Simulation summary

DFT-HSE06 gives NaBaBi (space group P-62m) a cell volume V (9 atoms) of 334.0 Å³.
DFT-r2SCAN predicts that AgP3 (space group I-42d) has a cell volume V of 311.7 Å³, a number of atoms in the cell of 16 and a volume per atom of 19.48 Å³.
r2SCAN+rVV10 gives Pb5AuCl12 (space group C2/m) a cell volume V (36 atoms) of 1063 Å³.
DFT-r2SCAN gives L12 Cu3Al (space group Pm-3m) a cell volume V (4 atoms) of 48.32 Å³.
DFT-PBEsol predicts that LaAu2Pt3 (space group Cmmm) has a cell volume V of 229.7 Å³, a number of formula units Z of 2 and a volume per atom of 19.14 Å³.
DFT (LDA) gives HfS2 (space group Fm-3m) a cell volume V (Z = 4) of 227.8 Å³ and a volume per atom of 18.99 Å³.
BLYP gives orthorhombic Mg3HgS2Se2 (space group Pmm2) a cell volume V of 215.0 Å³ and a number of formula units Z of 1.
DFT-PBE gives IrSn4 (space group Ccce) a cell volume V of 478.4 Å³ and a number of formula units Z of 4.